r2SCAN meta-GGA run on LaCu2AsP in Cmcm finished: conventional cell volume (Z = 4) = 357.3 Å³
r2SCAN meta-GGA run on YCoGa4 in Cmcm finished: cell volume (24 atoms) = 401.3 Å³
rev-vdW-DF2 run on TaW2S6 in Cm finished: volume of the conventional unit cell (Z = 2) = 328.2 Å³
HSE06 hybrid DFT run on ordered MgSe0.6Te0.4 in Imm2 finished: cell volume (20 atoms) = 582.1 Å³
GAM run on NbAu4Ag in P4/mmm finished: unit-cell volume = 111.1 Å³, number of formula units Z = 1
EAM (force field) run on Mg2NiAg in Fm-3m finished: unit cell volume (16 atoms) = 293.2 Å³
r2SCAN+D3(BJ) run on Cu2InAlSe4 in P-3m1 finished: conventional cell volume = 189.3 Å³, number of formula units Z = 1
SevenNet-0 (machine-learned potential) run on MoIrCo2 in Ama2 finished: cell volume = 203.2 Å³, number of formula units Z = 4
r2SCAN-L run on RuCrCoGa in F-43m finished: unit cell volume = 200.3 Å³, number of formula units Z = 4
DFT (PBEsol) run on lanthanum hexaboride (LaB6) in Pm-3m finished: unit cell volume (7 atoms) = 70.52 Å³
HISS run on CsCl-type LuZn finished: unit cell volume (2 atoms) = 42.93 Å³, volume per atom = 21.47 Å³
EAM (force field) run on Pt3Au in Pm-3m finished: unit cell volume = 64.56 Å³, number of atoms in the cell = 4
HSE06 hybrid DFT run on Au2Al2Se3S in P1 finished: unit cell volume = 169.5 Å³, number of atoms in the cell = 8
r2SCAN meta-GGA run on BiAlS2 in P2/c finished: unit-cell volume (Z = 2) = 176.7 Å³
HSE06 hybrid DFT run on In3NSb2 in P3m1 finished: volume of the unit cell (Z = 1) = 167.6 Å³
r2SCAN meta-GGA run on Li2YAg in F-43m finished: unit-cell volume (Z = 4) = 337.5 Å³, volume per atom = 21.09 Å³
r2SCAN meta-GGA run on RbAuC2 in P42/mmc finished: cell volume V = 213.8 Å³, number of formula units Z = 2, volume per atom = 26.73 Å³
PET-OMat-S (machine-learned potential) run on MgCo3O4 in P2/m (remark: doubtful) finished: cell volume V (8 atoms) = 78.53 Å³
EAM (force field) run on WTa2Al in P42/mmc finished: conventional cell volume (Z = 2) = 143.2 Å³
DFT (PBEsol) run on NiCuSn2 in P-3m1 finished: cell volume V (Z = 3) = 209.1 Å³
PET-MAD-S 1.6 (machine-learned potential) run on cubic tungsten monocarbide finished: unit-cell volume = 82.74 Å³, number of formula units Z = 4
r2SCAN meta-GGA run on CaAl2TaS6 in P21 finished: cell volume (Z = 8) = 1904 Å³
r2SCAN+rVV10 run on Pb2SiC in P-6m2 finished: unit cell volume (Z = 1) = 110.6 Å³
HSE06 hybrid DFT run on Ta2W3Mo2 in R-3m finished: cell volume V (hexagonal axes, 21 atoms) = 340.0 Å³